Simulation summary

monoclinic ScY$_{5}$N$_{6}$ (space group C2/m)
functional: r2SCAN with spin–orbit coupling
remark: The undoped crystal's own electrons and holes change the coefficient by 10 μV/K or more up to 10¹⁸ per cm³ at 600 K and up to 10¹⁹ at 900 K, and the second set's often at heavier doping and lower temperature too. Those values, of which some even have their sign reversed, hang on the gap, and on giving electrons and holes the same relaxation time. r2SCAN usually makes a gap too narrow. HSE06 gives these bands a gap of 1.05 eV
undoped Seebeck coefficient with scattering by density of states (300 K): -639 μV/K
undoped Seebeck coefficient with scattering by density of states (600 K): -377 μV/K
undoped Seebeck coefficient with scattering by density of states (900 K): -279 μV/K